Calculated properties

Calculations on the Yb-Lu-Pd compound Yb₇LuPd₈ (Pm3̄m) with r²SCAN yield a crystal density of 11.25 g/cc, a signed distance to the hull of all other phases (positive above) of 13 meV atom⁻¹, a cohesive energy of the solid of 4.05 eV/atom and a Fermi-level density of states of 1.87 per eV per atom.